NiCu4 (I4/m), +1.2% biaxial strain in the (001) plane by HSE06 => lowest optical phonon at the zone centre (negative if imaginary) 151.0 cm⁻¹